V6Mo13N20 (P-3) by DFT-r2SCAN => magnetic moment per formula unit 0.00 μB
Mg3FeO4 (Pm-3m, #221) by r2SCAN+U (remark: the magnetic order is undecided) => total magnetic moment per formula unit 0.00 μB
Fe2NiZnC (P4/mmm, #123) by PBEsol+SOC (remark: another spin order may be lower) => net moment 2.72 μB per formula unit
CaYMoO4 (Imma, #74) by r2SCAN+U => total spin moment per formula unit 0.00 μB
strontium imide (Pnma, #62) by r2SCAN+rVV10 => magnetic moment 0.00 μB/formula unit
Fe5Al3 (Im-3m, #229) by DFT-HSE06 => total magnetic moment 13.64 μB per formula unit
GaGeBi2 (R3m) by r2SCAN+rVV10 => total magnetic moment 0.00 μB/formula unit
Hf26Ta2Mo4C19N13 (P4/mmm, #123) by DFT-r2SCAN => magnetic moment per formula unit 0.00 μB